Calculated properties

Crystal  Space group  Theory  Result
WNbMoAl  P4mm, #99  LAK  unit-cell volume 67.05 Å³; number of formula units Z 1; volume per atom 16.76 Å³
Ba2SrAg  P4mm, #99  HSE06  volume of the conventional unit cell 190.7 Å³; number of atoms in the cell 4; volume per atom 47.67 Å³
SrIn2AsP  P-3m1, #164  r²SCAN+rVV10  unit-cell volume (10 atoms) 270.7 Å³
Al2Sn2SeS3  Fmm2, #42  PBEsol  unit-cell volume 753.7 Å³; number of atoms in the cell 32
InAl5As3P3  P3m1, #156  r2SCAN  volume of the conventional unit cell 269.7 Å³; number of formula units Z 1
Sb  I41/amd, #141  WC  unit cell volume (4 atoms) 112.5 Å³
L12 TiCo3  -  PET-OMat-S (machine-learned potential)  cell volume V (4 atoms) 45.64 Å³
Ba3Te2O9  R-3m  HSE06  cell volume V (hexagonal axes) 603.8 Å³; number of atoms in the cell 42; volume per atom 14.38 Å³
rock-salt ZnSe  -  PBEsol  volume of the unit cell (Z = 4) 147.0 Å³
Ir2AuZn3  P4/mmm, #123  PET-MAD-S 1.6 (machine-learned potential)  volume of the unit cell (Z = 1) 84.84 Å³
NbWRhIr  I-4m2, #119  r2SCAN  unit cell volume (Z = 2) 121.7 Å³
VMn4FeC2  P-1, #2  r2SCAN  volume of the unit cell (16 atoms) 167.0 Å³
A15 Zr3Au  Pm-3n  PET-OMat-S (machine-learned potential)  unit-cell volume 169.3 Å³; number of formula units Z 2
Mo3Ni  Pm-3n  PBEsol  unit cell volume 112.7 Å³; number of atoms in the cell 8
CoPt2RuSi4  Pm, #6  r2SCAN  cell volume V (8 atoms) 110.4 Å³; volume per atom 13.80 Å³
SnGeO4  Cmmm, #65  PBEsol  unit cell volume 129.3 Å³; number of formula units Z 2; volume per atom 10.78 Å³
TlPa2Cl8  P-1, #2  r²SCAN+rVV10  cell volume (Z = 1) 287.1 Å³
Ba3TaTi2O9  Cmmm, #65  PBEsol  unit cell volume (30 atoms) 387.1 Å³; volume per atom 12.90 Å³
Mn5Si  C2/m, #12  r2SCAN  volume of the unit cell 150.4 Å³; number of formula units Z 2
Hg3GeS2Se2  Cmmm, #65  r2SCAN  volume of the conventional unit cell (16 atoms) 351.1 Å³; volume per atom 21.94 Å³
MgYAlPb2  P3m1, #156  r2SCAN  unit cell volume (Z = 1) 136.1 Å³
half-Heusler ZrRuSb  -  vdW-DF2  unit cell volume 275.2 Å³; number of formula units Z 4
SrAt2  P-3m1, #164  rev-vdW-DF2  unit cell volume 144.6 Å³; number of atoms in the cell 3
La2Cu3AgAs4  P-4m2, #115  r2SCAN  conventional cell volume (10 atoms) 193.0 Å³